| Crystal | Symmetry | Case | Functional | Remark | Result | lab value |
|---|---|---|---|---|---|---|
| WFe₃ | P4/mmm, No. 123 | - | r²SCAN | - | imaginary part of the interband dielectric function at 0.5 eV 58; imaginary part of the interband dielectric function at 0.75 eV 61; imaginary part of the interband dielectric function at 1 eV 40; imaginary part of the interband dielectric function at 1.25 eV 35; imaginary part of the interband dielectric function at 1.5 eV 31; imaginary part of the interband dielectric function at 2 eV 25 | - |
| Na₂AgPbF₆ | R3, No. 146 | - | r²SCAN | - | electronic density of states N(EF) with SO coupling 0.28 per eV per atom | - |
| PaMoO₄ | I4₁md, No. 109 | - | r²SCAN | - | volume 13.7 A^3/atom | - |
| NaHF₂ | Pnnm, No. 58 | - | r²SCAN | - | ΔHf -2.39 eV atom⁻¹ | NaHF2 (R-3m): formation enthalpy -915.1 kJ/mol (298 K) |
| TaTi5C4Si2 | P-3m1 | Hf substituting for Ti (site 1 of 3), 1 in 20 | HSE | - | D(E) averaged from about 0.4 eV below to about 0.4 eV above EF 0.258 states/eV per atom | - |
| orthorhombic Cu₄SnS₄ | - | (110) slab | r²SCAN | - | E_surf 0.31 J/m² | - |
| Ca2AgAuBi2 | Pm | - | r2SCAN+rVV10 | - | bulk resistivity times mean free path along the axis where the product is largest 413 ×10⁻¹⁶ Ω m² | - |
| a-Si₀.₇₈Y₀.₂₂Ox | - | - | HSE | a learned potential made the glass | calculated bandgap energy with band tails included 5.801 eV | - |
| La₃InS₆ | Cmc2₁, No. 36 | - | r2SCAN+rVV10 and r2SCAN | signs depend on the cell's orientation | piezoelectric tensor component e15 0.09 C m⁻²; piezoelectric tensor component e24 0.05 C m⁻²; piezoelectric tensor component e31 0.00 C m⁻²; piezoelectric tensor component e32 -0.07 C m⁻²; piezoelectric tensor component e33 0.05 C m⁻² | - |
| Y3PdPt2In3 | P-62m | - | r²SCAN | metallic, and in good metals electrons carry most of the heat | κel at room temperature from the Wiedemann–Franz relation 18 W m⁻¹ K⁻¹; bulk-to-shear modulus ratio 2.72; longitudinal sound velocity vL 4.07 km s⁻¹; transverse sound velocity 2.02 km s⁻¹; Debye sound velocity vD 2.27 km s⁻¹; Debye temperature θD 243 K; minimum lattice thermal conductivity κ_min 0.58 W m⁻¹ K⁻¹ | - |
| TbRu₂Ge₂ | I4/mmm, No. 139 | - | r²SCAN | - | average interband dielectric loss factor ε″ over the 800–2500 nm band 21 | - |
| Ni₃(PO₄)₂ | P2₁/c, No. 14 | - | r²SCAN | - | bulk elastic modulus 92 GPa | - |
| Mg₃Bi₄ | R3̄m, No. 166 | - | optB86b-vdW | - | crystallographic density Dx 6.39 g/cm³; DOS at EF 0.18 per eV per atom | - |
| Rb₂U₃ZrO₁₂ | R3̄m, No. 166 | - | r2SCAN shifted to the HSE06 gap | - | threshold energy for direct absorption of 1 per micrometer 4.22 eV; calculated absorption edge offset above Eg 0.46 eV; threshold energy for direct absorption of 10 per micrometer 4.57 eV; direct absorption coefficient at 589 nm 0.00 per μm; η_max of an ideal 0.5 μm thick solar cell (direct transitions only) 0.0 % | - |
| ordered Mg₀.₂Cd₀.₈O | I4/m, No. 87 | - | r²SCAN | - | static εr 24.5 | - |
| Li₂FeAlO₄ | Pc, No. 7 | - | r2SCAN+U | - | density-of-states mass of conduction electrons 42 m0; 300 K effective density of conduction-band states NC 6.8e+21 per cm³; energy distance to the next-lowest conduction band with the same spin orientation 0.00 eV; effective hole mass 6.6 m0; valence-band density-of-states effective mass 6.7 m0; effective density of states in the valence band at room temperature 4.3e+20 per cm³ | - |
| amorphous silicon lanthanum oxynitride (Si₀.₅₇La₀.₄₃O₁.₄₈₂N₀.₂₀₂) | - | - | a learned potential | - | dens. 4.376 g/cm³; number density 69.159 atoms/nm³; coordination number averaged over all cations 5.412 | - |
| MgRu₆Si₅ | Immm, No. 71 | - | HSE | - | calculated VBM–CBM gap 0.00 eV | - |
| GdPtAl | Pnma, No. 62 | - | r²SCAN | - | magnitude of the Al quadrupole coupling constant 3.81 MHz; highest-frequency Al NQR line 1.10 MHz | - |
| In3AsSb2 | Cm | -0.8% uniaxial strain along [010] | GGA-PBEsol | - | a-axis length 6.576 Å; unit-cell parameter b 5.654 Å; c lattice constant 8.421 Å; crystallographic density Dx 7.269 g/cm³; mean nearest-neighbour (NN) spacing 2.889 Å; shortest center-to-vertex distance in the In coordination polyhedron 2.809 Å | - |
| BaCuScS₃ | Cmcm, No. 63 | - | r²SCAN | - | dNN(Cu–S) 2.30 Å; dNN(Sc–S) 2.59 Å; dNN(Ba–S) 3.12 Å | - |
| BeZnP₄ | P2₁/c, No. 14 | - | HSE | - | calculated VBM–CBM gap 1.85 eV | - |
| Zr₃Mn₄Ge₄ | Immm, No. 71 | - | r²SCAN | - | elastic constant C11 212 GPa; elastic constant C12 81.3 GPa; elastic constant C13 65.2 GPa; elastic constant C22 158 GPa; elastic constant C23 52.3 GPa; elastic constant C33 238 GPa | - |
| Li8CeO6 | R-3 | - | r²SCAN | - | rms atomic displacement of lithium per Cartesian direction at 298 K 0.116 Å; rms atomic displacement of cerium per Cartesian direction at 298 K 0.066 Å; rms atomic displacement of oxygen per Cartesian direction at 298 K 0.088 Å | - |
| Al₄NAs₂Sb | I4̄, No. 82 | - | HSE | - | calculated VBM–CBM gap 0.68 eV | - |
| Al5InP2As4 | P3m1 | - | r²SCAN | - | a-axis length 4.010 Å; c lattice constant 19.72 Å; crystallographic density Dx 3.696 g/cm³; mean nearest-neighbour (NN) spacing 2.439 Å | - |
| ordered SrZn₂Ge₀.₅Si₁.₅ | P4̄m2, No. 115 | - | r²SCAN | - | modulus of rigidity (G) 38.3 GPa; tensile modulus 97.3 GPa; Poisson's ratio 0.27; crystallographic density Dx 5.09 g/cm³; bulk modulus 70.3 GPa; universal anisotropy index (5G_V/GR + KV/KR − 6) 0.20 | - |
| BaAg₂SiTe₂Se₂ | C2, No. 5 | - | HSE06 with spin–orbit coupling | - | undoped Seebeck coefficient at 600 K in the density-of-states scattering model 168 μV K⁻¹; undoped Seebeck coefficient at 900 K in the density-of-states scattering model 130 μV K⁻¹ | - |
| BiSb₃Te₆ | R3m, No. 160 | - | r2SCAN+rVV10 | - | crystallographic density Dx 6.66 g/cm³; ΔE vs. competing phases -3 meV atom⁻¹; E_coh per atom 2.76 eV atom⁻¹ | - |
| Ta2N3F | C2/m | - | r²SCAN | - | bulk elastic modulus 124 GPa | - |
| ZrGeO₄ | I4₁/amd, No. 141 | 600 K | r²SCAN | - | lattice thermal conductivity (kL) 6.9 W m⁻¹ K⁻¹; lattice contribution to thermal conductivity in the isotopically pure limit 6.9 W m⁻¹ K⁻¹; κph with boundary scattering for 100 nm grains 5.6 W m⁻¹ K⁻¹; phonon thermal diffusivity Dph 2.1 mm²/s; volumetric specific heat at constant volume 3.19 MJ/(m³ K); heat-capacity-weighted anharmonic linewidth-to-frequency ratio in percent 3.0 | - |
| Ca₄GeP₄ | P4₂/nmc, No. 137 | - | HSE06 with spin–orbit coupling | - | undoped Seebeck coefficient at 600 K in the density-of-states scattering model -624 μV K⁻¹; undoped Seebeck coefficient at 900 K in the density-of-states scattering model -449 μV K⁻¹ | - |